According to r2SCAN+rVV10, cubic PtIn2(111) on top of orthorhombic ZrSi(010) has a work of separation of 1.62 J/m², a shortest distance across of 2.49 Å and a contact potential of -0.34 eV.